First-principles data

With DFT-LDA, we obtain for HfPdAgAl (space group P-43m, no. 215) (remark: doubtful: it includes the strain energy of another functional's geometry) an energy relative to the F-43m order of 7.470 meV/atom.